First-principles data

With PBE, we obtain for Fe2Si5 [P4/mmm] a unit cell volume (14 atoms) of 185.1 Å³.
With SCAN, we obtain for ThSeF₂ [Pmmn, No. 59] a unit cell volume (Z = 2) of 137.6 Å³.
Calculations on WVPd4 [P4/mmm] with r2SCAN yield a unit-cell volume (6 atoms) of 87.80 Å³.
With SevenNet-0 (machine-learned potential), we obtain for CoNi₄ [R3̄m, No. 166] a unit cell volume (hexagonal axes, 15 atoms) of 162.9 Å³ and a volume per atom of 10.86 Å³.
With mBEEF, we obtain for Al2NP [P3m1] a unit cell volume (Z = 3) of 178.4 Å³ and a volume per atom of 14.87 Å³.
Calculations on Sn₂IrO₆ [Pmma, No. 51] with r2SCAN yield a conventional cell volume (36 atoms) of 417.6 Å³.
With r2SCAN, we obtain for YRuIrB₂ [I4̄m2, No. 119] a unit cell volume (10 atoms) of 143.8 Å³.
Calculations on AlGaO2 [Cc] with r2SCAN yield a unit cell volume (16 atoms) of 240.0 Å³.
With PET-OMAD-S (machine-learned potential), we obtain for SnGeSb₂Te₅ [Cm, No. 8] a unit-cell volume of 558.2 Å³ and a number of atoms in the cell of 18.
Calculations on CaSrSb₂As₂ [Pm, No. 6] with MACE-MPA-0 (machine-learned potential) yield a cell volume of 166.3 Å³ and a number of formula units Z of 1.
Calculations on InTa2Se4 [Pmm2] with r²SCAN+rVV10 yield a unit-cell volume (Z = 1) of 170.5 Å³.
With r2SCAN, we obtain for PtSn4 [Ccce] a cell volume V of 479.0 Å³ and a number of formula units Z of 4.
Calculations on PdPt₆Ni₅ [Immm, No. 71] with r2SCAN yield a unit-cell volume (24 atoms) of 324.1 Å³.
With OFR2, we obtain for HgSnAs [C2, No. 5] a conventional cell volume of 317.2 Å³ and a number of formula units Z of 4.
With r²SCAN-L, we obtain for Rb₂HfCl₄Br₂ [I4/mmm, No. 139] a cell volume of 540.6 Å³, a number of formula units Z of 2 and a volume per atom of 30.03 Å³.
Calculations on Ca₂RhLiN [P4/mmm, No. 123] with LDA yield a unit cell volume of 90.99 Å³ and a number of atoms in the cell of 5.
Calculations on Ca₂Al₂Se₅ [P3̄m1, No. 164] with r²SCAN+D3(BJ) yield a cell volume of 230.7 Å³ and a number of atoms in the cell of 9.
With r2SCAN, we obtain for BaMgB₂O₅ [C2, No. 5] a volume of the conventional unit cell (Z = 2) of 236.2 Å³.
Calculations on GaSe [P63/mmc] with PBE+D3(BJ) yield a volume of the conventional unit cell of 82.01 Å³ and a number of formula units Z of 2.
With rev-vdW-DF2, we obtain for LaPtZn [P6̄m2, No. 187] a unit cell volume (Z = 1) of 67.80 Å³ and a volume per atom of 22.60 Å³.
With PET-OMAD-S (machine-learned potential), we obtain for ZrMo₂N₃ [P6̄m2, No. 187] a volume of the conventional unit cell of 124.5 Å³ and a number of formula units Z of 2.
Calculations on FeOsO₄ [P4̄2₁m, No. 113] with r²SCAN+U yield a volume of the unit cell (12 atoms) of 127.8 Å³.
With MS2, we obtain for hexagonal NbB₂ a cell volume V (Z = 1) of 27.43 Å³.
With SevenNet-l3i5 (machine-learned potential), we obtain for ordered Mg₀.₇₅Zn₀.₂₅Se₀.₇₅S₀.₂₅ [P4/mmm, No. 123] a volume of the unit cell of 158.8 Å³, a number of atoms in the cell of 8 and a volume per atom of 19.85 Å³.
With r²SCAN+rVV10, we obtain for Ni₅SnSe₂ [Fmmm, No. 69] a volume of the unit cell of 486.6 Å³ and a number of formula units Z of 4.
Calculations on Sr2Bi2O2Se3 [C2/m] with PBE yield a unit cell volume (Z = 2) of 456.7 Å³ and a volume per atom of 25.37 Å³.
Calculations on Li₂CrO₃ [C2/c, No. 15] with r²SCAN+U yield a unit cell volume of 237.1 Å³, a number of atoms in the cell of 24 and a volume per atom of 9.880 Å³.
Calculations on RbH₂SeI [Pmma, No. 51] with r2SCAN yield a unit cell volume of 337.9 Å³ and a number of formula units Z of 2.
With PET-MAD-S 1.6 (machine-learned potential), we obtain for ThPb [R3̄m, No. 166] a volume of the unit cell (hexagonal axes, 6 atoms) of 183.4 Å³.
Calculations on Br [Cmce, No. 64] with LDA yield a cell volume V of 213.5 Å³, a number of atoms in the cell of 8 and a volume per atom of 26.68 Å³.
With r2SCAN, we obtain for Rh₅Cu₂ [Immm, No. 71] a unit-cell volume of 184.7 Å³, a number of atoms in the cell of 14 and a volume per atom of 13.19 Å³.
With r²SCAN+D3(BJ)+SOC, we obtain for Ga₂Al₅N₇ [C2/m, No. 12] a volume of the conventional unit cell (28 atoms) of 237.4 Å³.